formula & space group & system & functional & hole mobility μh along the most favorable axis, calculated with full matrix elements [cm2/V·s] & hole weighted mobility μw (mobility × DOS mass^(3/2)) [cm2/V·s] & hole momentum relaxation time [fs] & p-type Seebeck coefficient magnitude predicted by that model for 10¹⁸ carriers/cm³ [uV/K] & percentage of hole resistivity due to acoustic phonon scattering (rounded to the nearest 5%) [%] & density of states effective mass m*d of holes from HSE06 bands [m_0] \\
\hline
PtGeS & P2₁3 & carriers: both & PBEsol, with HSE06's band energies & 430 & 590 & 84 & 470 & 5 & 1.25 \\